Simulation summary

Formula & Symmetry & Method & Remark & TaGe–TaP mixing energy (I41md endmembers as reference) [meV per atom] \\
\hline
Ta2GeP & Pc & DFT-LDA & doubtful: it includes the strain energy of another functional's geometry & 15.52 \\